Calculated properties

PBEsol run on body-centered cubic rubidium, +2.4% isotropic strain within the (111) plane finished: density of states within about 0.2 eV of the Fermi energy = 0.892 states/eV per atom, average electron speed at the Fermi level = 7.362 10⁵ m/s, direction-averaged Drude plasma frequency = 3.759 eV, in-plane Drude plasma frequency = 3.759 eV, free-carrier plasma energy in the c direction = 3.760 eV, mean ρ0 × λ over crystal directions = 25.41 10⁻¹⁶ Ω m²; vs measured: unstrained Rb (Im-3m): plasma energy = 3.65 eV (from optical plasma edge, core polarisation neglected)
PBEsol run on CsCl-type PdMg [Pm-3m, No. 221] finished: density of states within about 0.2 eV of the Fermi energy = 0.450 states/eV per atom, average electron speed at the Fermi level = 7.835 10⁵ m/s, direction-averaged Drude plasma frequency = 7.611 eV, mean ρ0 × λ over crystal directions = 8.011 10⁻¹⁶ Ω m²
optB88-vdW run on NiAs-type SnIr [P6_3/mmc, No. 194], (0001)-plane biaxial strain: +1.6%, cell clamped out of plane finished: density of states within about 0.2 eV of the Fermi energy = 0.522 states/eV per atom, average electron speed at the Fermi level = 6.193 10⁵ m/s, total energy per atom referenced to zero strain = 9.343 meV/atom, half-trace of the in-plane stress tensor (compression negative) = 4.234 GPa
PBE+D3(BJ) run on HfSTe, sheet, two layers, parallel, Te over S finished: density of states within about 0.2 eV of the Fermi energy = 0.223 states/eV per atom, bilayer binding energy = 0.278 J m⁻²